First-principles data

NbNiAs (Pnma), (001) surface, 3.6 Å film by PBEsol -> surface energy 1.90 J/m²
W2Si (#70), (011)-oriented surface by r²SCAN -> surface energy 2.75 J/m²
CuIn3Se5 (#1), (100)-oriented surface by r2SCAN+rVV10 -> surface energy 0.60 J/m²
AuSn3Sb (#14), (010)-oriented surface, 8.9 Å thin film by rev-vdW-DF2 (remark: doubtful: it includes the strain energy of another functional's geometry) -> surface energy 0.48 J/m²